Calculated properties

| Compound | Symmetry | System | Method | Surface IP (HSE06, most stable facet) [eV] | Surface HSE06 electron affinity [eV] |
|---|---|---|---|---|---|
| TlAsS3 | Immm | (110) surface | HSE06, with the vacuum from r²SCAN+rVV10 | 6.48 | 4.53 |